DFT results

vdW-DF2 run on HfSi2 (P21/m) finished: volume of the conventional unit cell = 105.3 Å³, number of atoms in the cell = 6
DFT-LDA run on ordered Ga₀.₈Al₀.₂P (No. 160) finished: volume of the conventional unit cell (hexagonal axes, 30 atoms) = 592.2 Å³
r²SCAN+rVV10 run on RbNiSe2 (I-4m2) finished: volume of the conventional unit cell = 198.8 Å³, number of formula units Z = 2
GGA-PBEsol run on WFe₂Ni (No. 139) finished: volume of the conventional unit cell = 93.09 Å³, number of formula units Z = 2
PET-OMat-S (machine-learned potential) run on ScTaGe4 (F222) finished: volume of the conventional unit cell = 415.0 Å³, number of formula units Z = 4
r2SCAN meta-GGA run on LiNbO3-type ZnGeO₃ (No. 161) finished: volume of the conventional unit cell (hexagonal axes) = 284.4 Å³, number of formula units Z = 6
r2SCAN meta-GGA run on CsCl-type TmIr finished: volume of the conventional unit cell (Z = 1) = 37.80 Å³
r²SCAN+U run on CrVAsO₆ (No. 102) finished: volume of the conventional unit cell (18 atoms) = 172.3 Å³